Calculated properties

compound  symmetry  method  result
V$_{2}$Sc$_{3}$Si$_{3}$  No. 193  DFT (r2SCAN)  average Bader volume of Sc 11.9 Å3; average Bader volume of V 12.2 Å3; average Bader volume of Si 23.3 Å3
Ba2Cu3Al5  Ibam  DFT (r2SCAN)  average Bader volume of Ba 26.0 Å3; average Bader volume of Cu 24.4 Å3; average Bader volume of Al 18.3 Å3
Ba$_{6}$AsPo$_{2}$I$_{3}$  No. 12  r²SCAN+rVV10  average Bader volume of Ba 31.1 Å3; average Bader volume of As 48.6 Å3; average Bader volume of Po 57.7 Å3; average Bader volume of I 53.9 Å3
Pd$_{21}$La$_{2}$Si$_{6}$  No. 225  DFT (r2SCAN)  average Bader volume of La 19.4 Å3; average Bader volume of Pd 17.2 Å3; average Bader volume of Si 9.6 Å3
Nb$_{2}$AcK$_{3}$O$_{8}$  No. 164  DFT (r2SCAN)  average Bader volume of K 21.4 Å3; average Bader volume of Ac 22.1 Å3; average Bader volume of Nb 11.9 Å3; average Bader volume of O 20.5 Å3
ordered BaAu$_{2}$Ge$_{1.5}$Si$_{0.5}$  No. 115  DFT (r2SCAN)  average Bader volume of Ba 24.9 Å3; average Bader volume of Au 24.9 Å3; average Bader volume of Ge 19.1 Å3; average Bader volume of Si 17.7 Å3
CuBiLaBaO$_{5}$  No. 99  r²SCAN+U  average Bader volume of Ba 24.8 Å3; average Bader volume of La 17.5 Å3; average Bader volume of Bi 22.0 Å3; average Bader volume of Cu 10.8 Å3; average Bader volume of O 14.1 Å3
YRh2Ga2  P4/nmm  DFT (r2SCAN)  average Bader volume of Y 15.7 Å3; average Bader volume of Rh 21.6 Å3; average Bader volume of Ga 14.9 Å3
Sn$_{2}$In  No. 139  DFT (r2SCAN)  average Bader volume of In 25.7 Å3; average Bader volume of Sn 27.7 Å3
ordered W$_{0.5}$Mo$_{0.5}$Rh$_{3}$  No. 187  DFT (r2SCAN)  average Bader volume of W 13.1 Å3; average Bader volume of Mo 12.5 Å3; average Bader volume of Rh 14.4 Å3
Fe$_{14}$CrV  No. 65  DFT (r2SCAN)  average Bader volume of V 10.1 Å3; average Bader volume of Cr 11.2 Å3; average Bader volume of Fe 12.0 Å3
InMg$_{4}$  No. 87  DFT (r2SCAN)  average Bader volume of Mg 14.4 Å3; average Bader volume of In 54.6 Å3
ordered Mg$_{0.25}$Hg$_{0.75}$Te  No. 31  r²SCAN+rVV10  average Bader volume of Mg 7.7 Å3; average Bader volume of Hg 29.6 Å3; average Bader volume of Te 44.5 Å3
Sc3RhZn8  R3m  DFT (r2SCAN)  average Bader volume of Sc 11.8 Å3; average Bader volume of Rh 21.5 Å3; average Bader volume of Zn 16.2 Å3
La2Pt8As  Amm2  DFT (r2SCAN)  average Bader volume of La 20.1 Å3; average Bader volume of Pt 19.2 Å3; average Bader volume of As 15.3 Å3
Lu$_{2}$Si$_{2}$O$_{7}$  No. 2  DFT (r2SCAN)  average Bader volume of Lu 11.8 Å3; average Bader volume of Si 2.8 Å3; average Bader volume of O 14.0 Å3